We ran HSE06 hybrid DFT on FeBi2F8 [C2/m, No. 12] (+1.5% (001) biaxial strain) and found that its theoretical band-gap energy is 3.23 eV.